Computed values

| crystal | symmetry | functional | remark | result |
|---|---|---|---|---|
| PbHgTe₂ | R3m | SevenNet-0+D3(BJ) (machine-learned potential) | doubtful: it relaxed to a cell whose proportions differ from the given one's by over 8% | volume of the conventional unit cell (hexagonal axes, 12 atoms) 450.9 Å³ |
| CaZn₃S₄ | P3m1 | r2SCAN | - | volume of the unit cell 166.6 Å³; number of atoms in the cell 8; volume per atom 20.82 Å³ |
| Zr₆FeZn₅ | Immm | SevenNet-l3i5 (machine-learned potential) | - | cell volume V (24 atoms) 438.9 Å³ |
| CoAl | P2₁3 | PET-OMat-S (machine-learned potential) | - | unit-cell volume (Z = 4) 96.98 Å³; volume per atom 12.12 Å³ |
| Er₄Co₃Ga₈Sn₈ | P4/mmm | PBE | - | cell volume (23 atoms) 471.7 Å³ |
| Mg3Ge2 | P4/mbm | TM | - | conventional cell volume (Z = 2) 193.2 Å³ |
| YFe₂CoC | P4/mmm | SevenNet-l3i5 (machine-learned potential) | - | cell volume V (5 atoms) 60.34 Å³ |
| Ti₆GaAs | P6̄m2 | SevenNet-l3i5 (machine-learned potential) | - | volume of the unit cell 128.5 Å³; number of formula units Z 1; volume per atom 16.06 Å³ |
| Cd(OH)F | P2₁2₁2₁ | r²SCAN+rVV10 | - | volume of the conventional unit cell 180.8 Å³; number of formula units Z 4; volume per atom 11.30 Å³ |
| Hf2TiMoO8 | C2/m | PBEsol | - | volume of the conventional unit cell 278.2 Å³; number of atoms in the cell 24 |
| ScIrMo₂O₈ | Immm | r²SCAN+U | - | unit-cell volume 271.2 Å³; number of formula units Z 2 |
| Pb2MoO5 | C2/m | r2SCAN | - | volume of the conventional unit cell 559.7 Å³; number of atoms in the cell 32 |
| Pb₂GeS₄ | C2/c | r²SCAN+rVV10 | - | cell volume 775.3 Å³; number of formula units Z 4; volume per atom 27.69 Å³ |
| Ti2AlN | P63/mmc | PBEsol | - | unit cell volume (Z = 2) 102.9 Å³ |
| YCoSi₂ | Cmcm | r2SCAN | - | cell volume V (16 atoms) 257.6 Å³ |
| NaLuS₂ | R3̄m | PBE | - | unit cell volume (hexagonal axes) 265.6 Å³; number of atoms in the cell 12; volume per atom 22.13 Å³ |
| NaGaSi | P4/nmm | PBEsol | - | cell volume 123.2 Å³; number of atoms in the cell 6; volume per atom 20.53 Å³ |
| Na2CaH2Cl2 | P4/mmm | PBE+D4 | - | cell volume V 170.2 Å³; number of atoms in the cell 7 |
| CdCN₂ | R3 | r²SCAN+rVV10 | - | unit-cell volume (hexagonal axes, Z = 9) 484.2 Å³ |
| 3C-Ag | - | PBE | - | volume of the conventional unit cell 71.28 Å³; number of atoms in the cell 4 |
| Hf₆Tl₂O | Fm3̄m | r2SCAN | - | unit-cell volume (36 atoms) 703.8 Å³; volume per atom 19.55 Å³ |
| MgCdSn₂P₄ | I4̄ | r2SCAN | - | unit cell volume (16 atoms) 404.1 Å³; volume per atom 25.26 Å³ |
| SrCaCo₈Sn₄ | I422 | PBEsol | - | unit cell volume 465.1 Å³; number of formula units Z 2 |
| pyrite-type PtP₂ | Pa3̄ | PBEsol | - | unit cell volume (12 atoms) 184.6 Å³; volume per atom 15.38 Å³ |
| KHF₂ | Pnnm | r²SCAN+rVV10 | - | volume of the conventional unit cell (8 atoms) 125.7 Å³; volume per atom 15.71 Å³ |
| SrAl₂SiO₃N₂ | P2₁2₁2₁ | HSE06 | - | conventional cell volume (36 atoms) 450.7 Å³; volume per atom 12.52 Å³ |
| Mg₂Zn₂(NH₂)₃F₅ | P1 | HSE06 | - | unit cell volume (Z = 1) 247.3 Å³; volume per atom 13.74 Å³ |
| Y₅AgSe₄ | C2/m | PET-MAD-S 1.6 (machine-learned potential) | - | conventional cell volume 492.7 Å³; number of atoms in the cell 20 |
| NaVO2 | C2/m | r2SCAN | - | cell volume V (8 atoms) 82.64 Å³ |
| Cs₂MgH₄ | I4/mmm | r2SCAN | - | cell volume V (14 atoms) 273.5 Å³ |
| La₂Co₂CSi₂ | C2/m | PET-OMat-S (machine-learned potential) | - | conventional cell volume (14 atoms) 248.4 Å³ |
| Y₃InN₄ | Pm3̄m | r2SCAN | - | cell volume (8 atoms) 114.1 Å³; volume per atom 14.27 Å³ |